DFT results

Task: estimate the MACE-MPA-0 (machine-learned potential) result for TiPtSi<sub>2</sub> (titanium platinum silicide) (Pmn2<sub>1</sub>).
Answer: conventional cell volume (Z = 2) 114.7 Å³

Task: estimate the PET-MAD-S 1.6 (machine-learned potential) result for Ta₂MoCN₂ (Pm).
Answer: unit cell volume (Z = 1) 68.21 Å³

Q: What does MS-PBEl give for ScSb (scandium antimonide) (Pm-3m)?
A: The unit cell volume (Z = 1) is 47.53 Å³.

Task: estimate the rVV10 result for TiNbSe<sub>4</sub> (titanium niobium selenide) (P2/m).
Answer: unit cell volume (6 atoms) 135.5 Å³

Task: estimate the SevenNet-0 (machine-learned potential) result for the Sc-Ta-Al compound ScTa<sub>2</sub>Al<sub>4</sub> (I4/mmm).
Answer: unit cell volume 254.0 Å³ and number of atoms in the cell 14

Task: estimate the HSE result for AsK<sub>3</sub>Se<sub>4</sub> (Pnma).
Answer: volume of the unit cell (32 atoms) 1063 Å³

Q: What does r²SCAN give for Li<sub>2</sub>U<sub>4</sub>W<sub>4</sub>O<sub>25</sub> (lithium uranium tungsten oxide) (C2/c)?
A: The cell volume (Z = 4) is 1960 Å³.

Task: estimate the HSE result for BiFeO<sub>6</sub>PbSr (F-43m) (remark: not the ground state; doubtful).
Answer: unit cell volume 532.2 Å³ and number of formula units Z 4

Task: estimate the GGA-PBE result for RbTlCl<sub>4</sub> (rubidium thallium chloride) (I4<sub>1</sub>/a).
Answer: conventional cell volume 867.1 Å³, number of atoms in the cell 24 and volume per atom 36.13 Å³

Task: estimate the PET-OMAD-S (machine-learned potential) result for the Co-Al-Ga compound Co<sub>3</sub>AlGa<sub>2</sub> (P-3m1).
Answer: unit cell volume 68.24 Å³ and number of atoms in the cell 6

Task: estimate the r²SCAN result for the Ta-Mo compound TaMo<sub>4</sub> (R-3m).
Answer: unit cell volume (hexagonal axes) 240.7 Å³ and number of atoms in the cell 15

Task: estimate the GGA-PBE result for BaFe<sub>2</sub>O<sub>4</sub> (barium iron oxide) (P-31m).
Answer: cell volume V (14 atoms) 221.2 Å³ and volume per atom 15.80 Å³

Task: estimate the PET-MAD-S 1.6 (machine-learned potential) result for orthorhombic perovskite GaLaO<sub>3</sub>.
Answer: conventional cell volume (20 atoms) 235.9 Å³

Q: What does PBE+D3(BJ) give for beta-PbO (Pbcm)?
A: The unit-cell volume is 155.4 Å³ and the number of formula units Z is 4.

Task: estimate the SevenNet-l3i5 (machine-learned potential) result for the Li-Mn-Pt-Sn compound LiMn<sub>3</sub>Pt<sub>4</sub>Sn<sub>4</sub> (P-43m).
Answer: unit-cell volume (Z = 1) 240.7 Å³

Q: What does GGA-PBEsol give for In3P2Sb (Imm2)?
A: The volume of the unit cell is 337.8 Å³ and the number of formula units Z is 2.

Q: What does LDA give for BiInO<sub>3</sub> (bismuth indium oxide) (R3c)?
A: The cell volume (hexagonal axes, 30 atoms) is 415.4 Å³.

Task: estimate the r²SCAN+rVV10 result for Cr<sub>2</sub>Sn<sub>2</sub>S<sub>5</sub> (chromium tin sulfide) (Pc).
Answer: volume of the conventional unit cell 1475 Å³ and number of formula units Z 8

Q: What does PET-OMAD-S (machine-learned potential) give for Ti<sub>5</sub>In<sub>2</sub>As (titanium indium arsenide) (Fmmm)?
A: The unit cell volume is 540.1 Å³ and the number of atoms in the cell is 32.

Task: estimate the PET-MAD-S 1.6 (machine-learned potential) result for 33R-CSi.
Answer: cell volume V (hexagonal axes, Z = 33) 683.3 Å³

Q: What does r²SCAN+D4 give for USi<sub>2</sub> (uranium silicide) (I4<sub>1</sub>/amd)?
A: The unit cell volume (Z = 4) is 221.8 Å³.

Q: What does LDA give for ScAgSe2 (P3m1)?
A: The unit-cell volume is 88.59 Å³, the number of atoms in the cell is 4 and the volume per atom is 22.15 Å³.

Q: What does PET-OMAD-S (machine-learned potential) give for CsNaS (cesium sodium sulfide) (P4/nmm)?
A: The volume of the unit cell (Z = 2) is 175.7 Å³ and the volume per atom is 29.28 Å³.

Q: What does r²SCAN give for AgAu(CN)4 (P2/c)?
A: The unit cell volume (20 atoms) is 393.0 Å³.